{"compound": "PuAl2Cl8", "space_group": "C2/c", "method": "r²SCAN+rVV10", "hole mass (at 3° from c) [m_e]": 31}
{"compound": "Nb2Li5O8", "space_group": "P1", "method": "r²SCAN", "formation energy [eV/atom]": -2.45}
{"compound": "NbZrSb", "space_group": "I4/mmm", "method": "r²SCAN, with independent particles", "film's extinction coefficient k at 365 nm": 1.91, "film's refractive index n at 365 nm": 2.52}
{"compound": "ZnBa3O4", "space_group": "P4/mmm", "system": "O interstitial (O(i))", "method": "r²SCAN", "binding energy of one added O atom [eV]": 0.76, "volume that one added O atom takes up [Å³]": 10.8, "change of the cell's net moment with one O atom added [μB]": 0.00}
{"compound": "CoCs2SeSF", "space_group": "Cm", "method": "BEEF-vdW", "remark": "doubtful: it includes the strain energy of another functional's geometry", "formation energy [eV/atom]": -1.21}
{"compound": "Pt2CaBa2", "space_group": "Immm", "method": "r²SCAN", "width of hyperbolic range [eV]": 0.00, "mean interband ε2 from 800 to 2500 nm": 18}
{"compound": "Rh2AuAl8", "space_group": "C2/m", "method": "r²SCAN", "permittivity at 633 nm (ε1)": 4.7, "permittivity at 633 nm (ε2)": 22}
{"compound": "Pt2PdF9", "space_group": "C2", "method": "r²SCAN shifted to the HSE06 gap", "refractive index at 589 nm (along b)": 1.89, "refractive index at 589 nm (at 39° from c)": 2.58, "refractive index at 589 nm (at 42° from a)": 4.63}
{"compound": "Ga6Si5", "space_group": "R-3c", "method": "PET-MAD-S 1.6 (machine-learned potential)", "formation energy [eV/atom]": 0.17}
{"compound": "Tl2NpPu2S6", "space_group": "C2/m", "method": "r²SCAN+rVV10", "electron density of states mass [m_e]": 6.8, "effective density of conduction states at 300 K [per cm³]": 4.4e+20, "distance to the next conduction band of its spin [eV]": 0.01, "distance to the conduction bottom of the other spin [eV]": 0.86, "hole mass [m_e]": 24, "hole density of states mass [m_e]": 15}
{"compound": "ZnAuHf", "space_group": "P63/mmc", "method": "r²SCAN", "absorption of a small sphere in water (400 to 700 nm) [μm²/μm³]": 15, "absorption of a small sphere in water (700 to 1350 nm) [μm²/μm³]": 5.1}
{"compound": "La2Pd3Ge5", "space_group": "Ibam", "method": "r²SCAN", "interband ε2 (0.5 eV)": 80, "interband ε2 (0.75 eV)": 50, "interband ε2 (1 eV)": 32, "interband ε2 (1.25 eV)": 23, "interband ε2 (1.5 eV)": 21, "interband ε2 (2 eV)": 17}
{"compound": "MnCu3LiTe4", "space_group": "P-43m", "method": "r²SCAN", "calculated band gap with spin-orbit coupling [eV]": 0.00}
{"compound": "LiO8", "space_group": "P2/m", "method": "r²SCAN+rVV10", "mean on site force constant (Li) [N/m]": 40, "mean on site force constant (O) [N/m]": 340}
{"compound": "Rh3Hf2Mg2", "space_group": "R-3m", "method": "r²SCAN", "unscreened plasma energy of free electrons [eV]": 4.22, "least unscreened plasma energy over polarisations [eV]": 3.19, "lowest plasmon [eV]": 13.15, "sunlight absorbed by an opaque piece [%]": 44, "daylight through a 10 nm film [%]": 28, "width of hyperbolic range [eV]": 0.00}
{"compound": "AlGaInN3", "space_group": "Cc", "system": "Cd at the In position (Cd(In)), 1 in 6", "method": "LDA", "remark": "doubtful: the moment doesn't fit the electron count, so bands are partly filled on this k-mesh", "net spin moment of the cell [μB]": 0.783, "largest spin moment on one atom [μB]": 0.158}
{"compound": "Fm-3m Co2FeAl(111) on P-3m1 BaMg2Sb2(0001)", "method": "r²SCAN+rVV10", "remark": "this method failed a lab check: work of separation", "work of separation [J/m²]": 2.26}
{"compound": "VWCr2", "space_group": "Fm-3m", "method": "r²SCAN", "mean Bader basin volume (V) [Å³]": 10.4, "mean Bader basin volume (W) [Å³]": 18.4, "mean Bader basin volume (Cr) [Å³]": 11.9}
{"compound": "Sc2BrCl2", "space_group": "C2/m", "method": "r²SCAN+rVV10", "hole mass (at 21° from [101]) [m_e]": 2.4, "hole mass (along b) [m_e]": 4.7, "hole mass (at 9° from [10−1]) [m_e]": 28}
{"compound": "Pd5AuIn4", "space_group": "P4/mmm", "system": "+2% biaxial strain in the (100) plane", "method": "GGA-PBEsol", "density of states within about 0.2 eV of the Fermi level [states/eV per atom]": 0.352, "energy relative to the unstrained cell [meV/atom]": 2.434, "mean in-plane stress, positive in tension [GPa]": 1.490}
{"compound": "(001) RuSr2O5 surface", "space_group": "Pnma", "system": "Sr termination above O, from the bulk band edges", "method": "r²SCAN", "surface electron affinity [eV]": 3.20}
{"compound": "K2SnBr6", "space_group": "P4/mnc", "method": "r²SCAN+rVV10", "distance to the next valence band [eV]": 0.00}
{"compound": "Mn2BaAs2O", "space_group": "P4/mmm", "method": "AM05", "density of states within about 0.4 eV of the Fermi level [states/eV per atom]": 0.579, "spin polarisation near the Fermi level [%]": -28.73, "largest spin moment on one atom [μB]": 3.042}
{"compound": "LaZn3", "space_group": "Cmcm", "method": "r²SCAN", "absorption of a small sphere in water (400 to 700 nm) [μm²/μm³]": 15, "absorption of a small sphere in water (700 to 1350 nm) [μm²/μm³]": 4.5}
{"compound": "FeSb2O6", "space_group": "P42/mnm", "method": "r²SCAN+U", "states at Fermi level with spin-orbit coupling [per eV per atom]": 0.019}
{"compound": "Hf2S5", "space_group": "Pmma", "method": "r²SCAN+rVV10", "formation energy [eV/atom]": -1.56}
{"compound": "Na3SbO3", "space_group": "I-43m", "system": "Ce at the Na position (Ce(Na))", "method": "r²SCAN with HSE06 band edges", "unpaired electrons (charge +3)": 0.00, "unpaired electrons (charge +2)": 1, "unpaired electrons (charge 0)": 1, "unpaired electrons (charge -1)": 0.00, "unpaired electrons (charge -2)": 1}
{"compound": "In3Hg2Ag3Te8", "space_group": "P-4", "system": "neutral Hg vacancy (V(Hg)), Hg-rich", "method": "r²SCAN+rVV10", "formation energy [eV]": 0.96}
{"compound": "Al2Ti4HfC3", "space_group": "R3m", "system": "Nb at the Hf position (Nb(Hf)), 1 in 4", "method": "WC", "remark": "doubtful: it includes the strain energy of another functional's geometry", "substitution energy [eV]": 0.02}
{"compound": "NaCsTe", "space_group": "P4/nmm", "system": "at 300 K", "method": "r²SCAN+rVV10", "lattice thermal conductivity within one 100 nm grain (a) [W/(m K)]": 1.1, "lattice thermal conductivity within one 100 nm grain (b) [W/(m K)]": 1.1, "lattice thermal conductivity within one 100 nm grain (c) [W/(m K)]": 0.62}
{"compound": "(01-12) ZrHf2C3 surface", "space_group": "P-3m1", "method": "r²SCAN", "surface energy [J/m2]": 1.82}
{"compound": "BaSr2CoSi2O8", "space_group": "P-3m1", "method": "rigid-ion Morse (force field)", "shear modulus (Hill average) [GPa]": 46.13, "Young's modulus (Hill average) [GPa]": 117.9, "elastic constant C11 [GPa]": 151.5, "elastic constant C12 [GPa]": 64.97, "elastic constant C13 [GPa]": 36.04, "elastic constant C33 [GPa]": 221.7}